Computed values

monoclinic TlAlP$_2$O$_7$ (P2$_1$/c) was studied in r2SCAN, where its energy above hull equals 0.0 meV/atom, its cohesive energy equals 5.44 eV/atom, its density equals 4.78 g/cm³ and its formation energy with spin-orbit coupling equals -2.486 eV/atom.

Within SOGGA, trigonal strontium zinc cadmium fluoride SrZnCdF$_6$ (P312) is found to have a formation energy of -2.73 eV/atom.

Within r2SCAN, tetragonal potassium ruthenium oxide K$_4$RuO$_4$ (I4/m) is found to have an energy above hull of 0.0 meV/atom, a cohesive energy of 3.76 eV/atom and a density of 3.28 g/cm³.

BaIn2Si3O10 (P21/m) was studied in r2SCAN, where its energy above hull equals 0.0 meV/atom, its cohesive energy equals 5.83 eV/atom and its density equals 4.97 g/cm³.

Within HISS, RuRh3Al4 (P4/mmm) (on the lattice of RuCo3Al4) is found to have a lowest optical phonon at the zone centre (negative if imaginary) of 123.8 cm⁻¹.

cubic Zr-Rh-Pd-In compound ZrRhPdIn (F$\bar{4}$3m) was studied in r2SCAN, where its plasma frequency equals 4.46 eV, its rms Fermi velocity equals 4.51 ×10⁵ m/s and its resistivity times mean free path equals 11.6 ×10⁻¹⁶ Ω m².

tetragonal In$_2$GeS (I$\bar{4}$2d) was studied in r2SCAN, where its density equals 4.99 g/cm³ and its cohesive energy equals 3.25 eV/atom.

Within r2SCAN+rVV10, monoclinic Cd$_2$Zn$_2$PSe$_2$I (Pc) is found to have a bulk modulus of 51 GPa.

A Pb$_{Bi}$ center in orthorhombic BiO(IO$_3$) (Pca2$_1$) was studied in r2SCAN+rVV10 with HSE06 band edges (remark: further charges may be stable), where its emission width at 300 K (electron capture at charge 0) equals 0.58 eV.

trigonal K$_6$O$_2$S (P$\bar{3}$1m) was studied in PBEsol, where its volume equals 30.1 Å³/atom.

cubic Ce(BH$_4$)$_3$ (Fm$\bar{3}$c) was studied in r2SCAN, where its nearest neighbours (B–H) equals 1.23 Å and its nearest neighbours (Ce–H) equals 2.43 Å.

monoclinic bismuth selenide BiSe$_2$ (C2/m) was studied in r2SCAN+rVV10, where its electron mass (at 8° from [10−1]) equals 0.13 m_e, its electron mass (at 3° from [101]) equals 0.34 m_e and its electron mass (along b) equals 0.74 m_e.